First-principles data

At the r2SCAN+rVV10 level, C₁₄H₁₀CdN₆S₂ [P1̄] shows an overall nucleus-to-nucleus thickness of the 2D sheet of 7.10 Å, a bulk layer spacing d of 6.75 Å and a minimum interlayer atom–atom distance of 2.29 Å.
At the r2SCAN+rVV10 level, CdMg₂Br₆ [P3̄1m] shows an overall nucleus-to-nucleus thickness of the 2D sheet of 3.05 Å, a monolayer strain on release from the crystal of 0.0 %, a bulk layer spacing d of 6.28 Å and a minimum interlayer atom–atom distance of 3.85 Å.
At the r2SCAN+rVV10 level, TiP₂Se₆ [R3] shows an overall nucleus-to-nucleus thickness of the 2D sheet of 3.39 Å, a monolayer strain on release from the crystal of 0.3 %, a bulk layer spacing d of 6.63 Å and a minimum interlayer atom–atom distance of 3.81 Å.
According to r2SCAN+rVV10, Mg₂SeBr₂ [R3̄m] has an overall nucleus-to-nucleus thickness of the 2D sheet of 6.15 Å, a monolayer strain on release from the crystal of 0.0 %, a bulk layer spacing d of 9.39 Å and a minimum interlayer atom–atom distance of 3.93 Å.
According to r2SCAN+rVV10, CoFeCa₂B₂ [P4̄m2] has an overall nucleus-to-nucleus thickness of the 2D sheet of 4.47 Å, a monolayer strain on release from the crystal of 0.3 %, a bulk layer spacing d of 8.03 Å and a minimum interlayer atom–atom distance of 4.24 Å.
According to r2SCAN+rVV10, Ac₂SiI₂ [R3̄m] has an overall nucleus-to-nucleus thickness of the 2D sheet of 7.71 Å, a monolayer strain on release from the crystal of 0.0 %, a bulk layer spacing d of 11.01 Å and a minimum interlayer atom–atom distance of 4.26 Å.
According to r2SCAN+rVV10, PtSeS [R3̄m] has an overall nucleus-to-nucleus thickness of the 2D sheet of 2.58 Å, a monolayer strain on release from the crystal of -0.6 %, a bulk layer spacing d of 5.37 Å and a minimum interlayer atom–atom distance of 3.25 Å.
According to r2SCAN+rVV10, CuPSe₃ [R3̄] has an overall nucleus-to-nucleus thickness of the 2D sheet of 3.27 Å, a bulk layer spacing d of 6.59 Å and a minimum interlayer atom–atom distance of 3.89 Å.
At the r2SCAN+rVV10 level, Mn(SCN)2 [C2/m] shows an overall nucleus-to-nucleus thickness of the 2D sheet of 3.38 Å, a bulk layer spacing d of 5.95 Å and a minimum interlayer atom–atom distance of 3.58 Å.
According to r2SCAN+rVV10, IrS₂H [R3m] has an overall nucleus-to-nucleus thickness of the 2D sheet of 3.62 Å, a monolayer strain on release from the crystal of 0.0 %, a bulk layer spacing d of 5.79 Å and a minimum interlayer atom–atom distance of 2.13 Å.
At the r2SCAN+rVV10 level, LaYC [C2/m] shows an overall nucleus-to-nucleus thickness of the 2D sheet of 3.02 Å, a bulk layer spacing d of 6.38 Å and a minimum interlayer atom–atom distance of 4.09 Å.
At the r2SCAN+rVV10 level, tin(II) monofluorophosphate (SnPO₃F) [P2₁/c] shows an overall nucleus-to-nucleus thickness of the 2D sheet of 4.70 Å, a bulk layer spacing d of 6.22 Å and a minimum interlayer atom–atom distance of 2.66 Å.